Q: What does DFT-r2SCAN give for recoil-free γ-ray resonance absorption by iridium-193 in LiIrB [Fddd, No. 70]?
A: The Ir IS vs. Ir metal is 0.89 mm/s.

Q: What does DFT-r2SCAN give for recoil-free γ-ray resonance absorption by iridium-193 in La₄Ni₃Ir [Pmm2, No. 25]?
A: The Ir IS vs. Ir metal is 2.57 mm/s.